Simulation summary

hexagonal La2O3 (space group P-3m1), +1% biaxial strain in the (0001) plane by PBE (remark: doubtful: the differences between the cells may be largely numerical noise or rounding) -> static relative permittivity 33.6; vs observed: unstrained La2O3 (hexagonal, P-3m1): static permittivity = 30
NaInTe2 (space group I4/mcm, tetragonal) by r²SCAN+rVV10 -> static relative permittivity 19.0
La2TaON3 (space group I4mm, tetragonal) by PBEsol -> static relative permittivity 88.1
Ba2HfTe2Se2 (space group Pnma, orthorhombic) by r²SCAN+rVV10 -> static relative permittivity 13.4